Simulation summary

With DFT-r2SCAN, we obtain for Ni2CoAuSe8 in C2/m a cell volume of 469.0 Å³ and a number of formula units Z of 2.